RuNi2Se4 (#2)
functional: DFT (r2SCAN)
reflectance at a wavelength of 450 nm: 45 %
reflectance at a wavelength of 550 nm: 48 %
reflectance at a wavelength of 633 nm: 52 %
reflectance at a wavelength of 650 nm: 52 %

FrKPo4 (P4/mmm)
functional: r2SCAN+rVV10
reflectance at a wavelength of 450 nm: 69 %
reflectance at a wavelength of 550 nm: 69 %
reflectance at a wavelength of 633 nm: 69 %
reflectance at a wavelength of 650 nm: 69 %

In5Y4Ca (#123)
functional: DFT (r2SCAN)
reflectance at a wavelength of 450 nm: 63 %
reflectance at a wavelength of 550 nm: 60 %
reflectance at a wavelength of 633 nm: 60 %
reflectance at a wavelength of 650 nm: 60 %

Al2BaSi2 (#63)
functional: DFT (r2SCAN)
reflectance at a wavelength of 450 nm: 56 %
reflectance at a wavelength of 550 nm: 50 %
reflectance at a wavelength of 633 nm: 52 %
reflectance at a wavelength of 650 nm: 51 %